Computed values

Calculations on CaMn2F6 (P4_2/mnm, #136) with r2SCAN+U yield an AFM ordering temperature (T_N) of 18 K, a mean-field estimate of the ordering temperature of 43 K, a Curie-Weiss temperature θ_CW of -42 K, a spin wave (SW) bandwidth W_SW of 4.4 meV and a highest magnon speed of 1.7 km/s.
With r²SCAN, we obtain for ZrVAs (I4/mmm, #139) (remark: The state that began with all its spins parallel has lost its moments, and lies 34 meV per spin above this order in r2SCAN, which is far less than parallel spins do in the model. So its spins don't follow the model, and none of these values can be relied on) an AFM ordering temperature (T_N) of 691 K, a mean-field estimate of the ordering temperature of 1120 K, a spin wave (SW) bandwidth W_SW of 633 meV and a highest magnon speed of 160 km/s.